Computed values

Within DFT-r2SCAN, SrPd3Te (I4mm) is found to have a states at the Fermi level of 0.78 per eV per atom. Within r2SCAN+rVV10, orthorhombic thallous triiodide (No. 62) is found to have an electrons per atom (filled shells, Tl 6s) of 2.0, a band centre from the valence band top (filled shells, Tl 6s) of -4.12 eV, an electrons per atom (filled shells, Tl 6p) of 0.9, an electrons per atom (filled shells, I 5p) of 5.1 and a band centre from the valence band top (filled shells, I 5p) of -1.68 eV. The 119Sn Mössbauer spectrum of LaRh2SnGe (P4/nmm) was studied in DFT-r2SCAN, where its isomer shift against CaSnO3 or SnO2 (Sn) equals 1.66 mm/s, its quadrupole splitting (Sn) equals 1.01 mm/s, its field gradient Vzz (Sn) equals -12.2 ×10²¹ V/m² and its field gradient's asymmetry (Sn) equals 0.00. Within r2SCAN+U, cubic CrAcO3 (No. 221) is found to have a field gradient Vzz (Cr) of 0.00 ×10²¹ V/m², a field gradient Vzz (Ac) of 0.00 ×10²¹ V/m², a field gradient Vzz (O) of 4.75 ×10²¹ V/m², a field gradient's asymmetry (O) of 0.00, a quadrupole coupling size (O) of 2.94 MHz and a highest NQR line (O) of 0.881 MHz. Within r2SCAN+U+rVV10, VNCl4 (P-1) is found to have a bulk over shear modulus of 1.95, a longitudinal sound speed of 3.07 km/s, a transverse sound speed of 1.70 km/s, a mean sound speed of 1.89 km/s, a Debye temperature of 200 K and a minimum lattice thermal conductivity of 0.45 W/(m K). S substituting for O (next to 4 La) in La2Mo2O7 (I41/amd) (1 in 28) was studied in DFT-PBEsol, where its density of states within about 0.4 eV of the Fermi level equals 0.321 states/eV per atom, its spin polarisation near the Fermi level equals 82.83 %, its net spin moment of the cell equals 16 μB and its largest spin moment on one atom equals 1.268 μB. BiAm3Sn4O14 (R-3m) was studied in r2SCAN shifted to the HSE06 gap, where its refractive index at long wavelengths equals 2.04, its electronic permittivity equals 4.16, its refractive index at 589 nm equals 2.10, its birefringence at long wavelengths equals 0.078, its birefringence at 589 nm equals 0.109 and its Abbe number equals 21. Within r2SCAN+rVV10 shifted to the HSE06 gap, rhombohedral Pb3I4Br2 (No. 166) is found to have a refractive index at 589 nm (across c) of 2.57 and a refractive index at 589 nm (along c) of 2.49.